Computed values

formula & symmetry & method & remark & result \\
\hline
orthorhombic YNiC$_{2}$ & Amm2 & r2SCAN & - & plasma energy 3.22 eV; r.m.s. Fermi speed 4.25 ×10⁵ m/s; figure of merit ρ$_{0λ}$ 20.9 ×10⁻¹⁶ Ω m²; plasma frequency along the direction where it is lowest 1.90 eV; ħω_p (max) 4.58 eV; resistivity × MFP along the best axis 10.3 ×10⁻¹⁶ Ω m² \\
amorphous Ta0.6Zr0.4O2.3 on GaN & - & dielectric-dependent PBE0 & a learned potential made the glass & calculated E$_{g}$,ins 5.49 eV \\